Computed values

r2SCAN+rVV10 with HSE06 band edges gives a cubic ZnS(110)/monoclinic TaON(100) heterostructure a valence-band edge of ZnS above that of TaON of 1.44 eV and a conduction-band edge of ZnS above that of TaON of 1.76 eV.
MS0 predicts that Sr3Al2O6 (space group I4/mmm, No. 139) (+2.4% biaxial strain parallel to (100)) has a hole eff. mass (directional harmonic avg.) of 1.114 m₀.